DFT results

## CdNiIO6 (P-31c, No. 163)
DFT (r2SCAN) results
conduction-band density-of-states effective mass: 7.6 m_0
CB effective density of states at 300 K: 5.3e+20 cm⁻³
energy distance to the next-lowest conduction band with the same spin orientation: 0.01 eV
effective hole mass: 5.2 m_0
DOS effective mass m*_DOS (holes): 4.7 m_0
Nv at 300 K: 2.6e+20 cm⁻³

## Rb2UPu2S6 (C2/m, No. 12)
r2SCAN+rVV10 results
conduction-band density-of-states effective mass: 7.8 m_0
CB effective density of states at 300 K: 5.5e+20 cm⁻³
energy distance to the next-lowest conduction band with the same spin orientation: 0.00 eV
effective hole mass: 7.6 m_0
DOS effective mass m*_DOS (holes): 13 m_0
Nv at 300 K: 1.1e+21 cm⁻³